DFT results

When cubic EuNi₂ [#227] is calculated with r2SCAN, the total spin moment per formula unit is 6.73 μB.
We ran r2SCAN on tetragonal Gd₂Pt₃AuGe₄ [#115] and found that its total spin moment per formula unit is 0.00 μB.
We ran r2SCAN on orthorhombic Tl₃SbO₇ [#63] and found that its total spin moment per formula unit is 0.00 μB.
When monoclinic V₄Mn₅Co [#12] is calculated with r2SCAN, the total spin moment per formula unit is 4.89 μB.
We ran r2SCAN+U on monoclinic Li₄Cr₃F₁₂ [#5] (remark: the magnetic order is undecided) and found that its total spin moment per formula unit is 10.00 μB.
We ran r2SCAN+U+rVV10 on rhombohedral LiMn₃Br₈ [#166] and found that its total spin moment per formula unit is 14.00 μB.
We ran r2SCAN+U on tetragonal HfW₄O₁₂ [#139] and found that its total spin moment per formula unit is 0.00 μB.
We ran vdW-DF3-opt2 on trigonal Cs₃Sn₂HO₃ [#164] and found that its total spin moment per formula unit is 0.00 μB.
We ran BEEF-vdW on orthorhombic NdS₃ [#63] (remark: another spin order may be lower) and found that its total spin moment per formula unit is 2.94 μB.
We ran r2SCAN on tetragonal RuBeGe [#129] and found that its total spin moment per formula unit is 0.00 μB.
When tetragonal SrTe₂ [#140] is calculated with r2SCAN, the total spin moment per formula unit is 0.00 μB.
When rhombohedral TbCu₃FeTi₃O₁₂ [#148] is calculated with r2SCAN+U (remark: 4f moments left out), the total spin moment per formula unit is 2.0 μB.